Ho5Tl3 in P63/mcm; PBE; volume of the unit cell (16 atoms): 462.6 Å³
CsNa2ScCl6 in R3; PBEsol; cell volume (hexagonal axes, 30 atoms): 833.2 Å³
K5AuBr4 in C2/m; r²SCAN; volume of the conventional unit cell (20 atoms): 726.7 Å³
V2Re in P-3m1; r²SCAN; volume of the conventional unit cell: 40.80 Å³; number of formula units Z: 1; volume per atom: 13.60 Å³